RbCrN2 (Fd-3m) by r2SCAN => net magnetic moment 1.0 μB per formula unit